Computed values

With r2SCAN+U, we obtain for monoclinic tungsten dioxide a formation energy of -2.0 eV/atom. Experimentally, it has a formation enthalpy of -589.9 kJ/mol (298 K).